{"compound": "Ta2HfSi6", "space_group": "C222, No. 21", "method": "PET-OMAD-S (machine-learned potential)", "unit-cell volume [Å³]": 265.8, "number of formula units Z": 2}